First-principles data

Task: estimate the r2SCAN with HSE06 band edges result for PtZr on an a-Al₂O₃ substrate (remark: a learned potential made the glass; doubtful).
Answer: p-SBH 4.45 eV

Q: What does r2SCAN with hybrid band edges give for the GaN–a-Al₀.₆Zr₀.₄O₁.₄₆N₀.₁₆ interface (remark: a learned potential made the glass)?
A: The hole tunneling barrier is 0.678 eV.

Task: estimate the r2SCAN with HSE06 band edges result for ReSi on an a-Al₂O₃ substrate (remark: a learned potential made the glass; doubtful).
Answer: p-SBH 4.30 eV

Q: What does r2SCAN with HSE06 band edges give for Rh₃Zn on an a-ZrO₂ substrate (remark: a learned potential made the glass; doubtful)?
A: The p-SBH is 3.395 eV.

Q: What does r2SCAN with hybrid band edges give for the GaN–a-Ti₀.₆Zn₀.₄O₁.₃₇N₀.₁₅ interface (remark: a learned potential made the glass)?
A: The hole tunneling barrier is 0.353 eV.

Q: What does r2SCAN+rVV10 with HSE06 band edges give for Ag(111) [Fm-3m]/BiVO₄(001) [Pbcn] (remark: this method failed a lab check: a barrier's change between two metals on one substrate)?
A: The p-SBH is 3.17 eV.

Q: What does r2SCAN with HSE06 band edges give for crystalline Ta on an a-ZrO₂ substrate, interfacial oxygen 2 nm⁻² (remark: a learned potential made the glass; doubtful)?
A: The p-SBH is 3.988 eV.

Task: estimate the r2SCAN with HSE06 band edges result for crystalline V3TaC4 on amorphous ZrO2 with 4.5 O/nm² between them (remark: a learned potential made the glass; doubtful).
Answer: p-SBH 3.986 eV

Task: estimate the r2SCAN with hybrid band edges result for the 4H-SiC–a-Dy₀.₉Si₀.₁O₁.₅₅ interface (remark: a learned potential made the glass; 4f levels left out).
Answer: hole tunneling barrier 2.123 eV

Q: What does r2SCAN with HSE06 band edges give for La3Au on amorphous SiO2 (remark: a learned potential made the glass; doubtful)?
A: The p-SBH is 6.081 eV.

Task: estimate the r2SCAN with HSE06 band edges result for the GaN(10-10)–InBi interface (remark: this method failed its lab check).
Answer: p-SBH 2.17 eV

Q: What does r2SCAN with hybrid band edges give for the GaN–a-Tm₀.₇Al₀.₃O₁.₂₉N₀.₁₄ interface (remark: a learned potential made the glass; 4f levels left out)?
A: The hole tunneling barrier is 0.452 eV.

Task: estimate the r2SCAN with hybrid band edges result for amorphous Ge0.5Si0.5O1.22N0.52 on 4H-SiC (remark: a learned potential made the glass).
Answer: hole tunneling barrier 1.322 eV

Task: estimate the r2SCAN with HSE06 band edges result for crystalline AlRu on an a-Al₂O₃ substrate (remark: a learned potential made the glass; doubtful).
Answer: p-SBH 4.158 eV

Q: What does r2SCAN with HSE06 band edges give for RuTi on an a-SiO₂ substrate (remark: a learned potential made the glass; doubtful)?
A: The p-SBH is 5.293 eV.

Q: What does r2SCAN with HSE06 band edges give for Al₃Si on an a-Al₂O₃ substrate (remark: a learned potential made the glass; doubtful)?
A: The p-SBH is 4.745 eV.

Task: estimate the r2SCAN with HSE06 band edges result for Au on InAs(001) (remark: this method failed a lab check: a barrier's change between two contacts on one III–V crystal; this method failed a lab check: a barrier's change between two nitrides or other such compounds on Si or Ge).
Answer: p-SBH 0.63 eV
Measurements on Au on InAs find a Schottky barrier for holes of 0.47 eV (interface Fermi level relative to valence band maximum).

Q: What does r2SCAN with HSE06 band edges give for crystalline WN on an a-ZrO₂ substrate, interfacial oxygen 2 nm⁻² (remark: a learned potential made the glass; doubtful)?
A: The p-SBH is 3.863 eV.

Task: estimate the r2SCAN with hybrid band edges result for the GaN–a-ScTaO₄ interface (remark: a learned potential made the glass).
Answer: hole tunneling barrier 1.013 eV

Q: What does r2SCAN with HSE06 band edges give for crystalline Os3Tc on amorphous Al2O3 with 4.5 O/nm² between them (remark: a learned potential made the glass; doubtful)?
A: The p-SBH is 3.335 eV.

Task: estimate the r2SCAN with HSE06 band edges result for largely disordered Ti₃Ni on an a-HfSiO₄ substrate, interfacial oxygen 4.5 nm⁻² (remark: a learned potential made the glass; doubtful).
Answer: p-SBH 4.913 eV

Task: estimate the r2SCAN with HSE06 band edges result for Ga on amorphous ZrO2 (remark: a learned potential made the glass; doubtful).
Answer: p-SBH 3.94 eV

Q: What does r2SCAN with hybrid band edges give for the 4H-SiC–a-Ba₀.₇Hf₀.₃O₀.₇₉N₀.₃₄ interface (remark: a learned potential made the glass)?
A: The hole tunneling barrier is 0.467 eV.

Task: estimate the r2SCAN with hybrid band edges result for the GaN–a-Ta₀.₉Sr₀.₁O₂.₃₅ interface (remark: a learned potential made the glass).
Answer: hole tunneling barrier 1.148 eV